Computed values

LiGd2RuO6 (P21/c), (011) surface by r2SCAN -> surface energy 1.17 J/m²
TiO2-terminated SrTiO$_3$ (001) (cubic perovskite type)/TiN (001) interface by r2SCAN+rVV10 (remark: this method failed a lab check: a work of adhesion's change between two substrates) -> work of separation 1.59 J/m², work of adhesion (at most twice the metal's surface energy) 1.59 J/m², contact angle 96.1 degrees
C2H16N2Na4O16P4Zn (P-1) by r2SCAN+rVV10 -> electron mass (at 2° from [1−11]) 0.54 m_e, electron mass (at 23° from [110]) 0.56 m_e, electron mass (at 26° from [1−1−1]) 0.78 m_e
SrYNiSe$_3$ (No. 12) by HSE06 -> calculated least direct gap 1.43 eV
CrIr$_6$Pd (No. 123) by TASK -> calculated band gap 0.00 eV
Rb₂CeCl₄F₂ (C2/m) by r2SCAN+rVV10 -> energy above hull 21 meV/atom, cohesive energy 4.25 eV/atom, density 3.45 g/cm³
YNb(PO$_4$)$_2$(SO$_4$) (No. 9) by r2SCAN -> field gradient Vzz (Y) 10.2 ×10²¹ V/m², field gradient's asymmetry (Y) 0.34, field gradient Vzz (Nb) -8.95 ×10²¹ V/m², field gradient's asymmetry (Nb) 0.49, quadrupole coupling size (Nb) 69.3 MHz, highest NQR line (Nb) 11.3 MHz
YFe$_5$Ga$_7$ (No. 44) by r2SCAN -> calculated band gap 0.00 eV
Ca$_2$P$_2$Se$_6$ (No. 14) by HSE06 -> calculated band gap 3.19 eV
Cu2WO4 (Fd-3m) by PBEsol -> magnetic moment 0.00 μB per atom
U$_2$PdGa$_3$ (No. 8), (11-2) slab by r2SCAN -> surface energy 1.18 J/m²
V$_3$B$_2$ (No. 127) by r2SCAN -> nearest neighbours (B–B) 1.79 Å, nearest neighbours (V–B) 2.26 Å